First-principles data

CuAsSe (Pnma) | DFT (PBEsol) | unit-cell volume (Z = 4): 251.9 Å³ | volume per atom: 20.99 Å³
Bi2SnTe4 (R-3m) | vdW-DF-cx | unit-cell volume (hexagonal axes, Z = 3): 697.6 Å³